First-principles data

| formula | symmetry | theory | cell volume V (hexagonal axes) [Å³] | number of formula units Z | volume per atom [Å³] |
|---|---|---|---|---|---|
| Y2InC | R-3m | LAK | 285.7 | 3 | 23.81 |